{"compound": "PtMoSi", "space_group": "Pnma, no. 62", "method": "r2SCAN", "magnetic moment [μB/formula unit]": 0.00}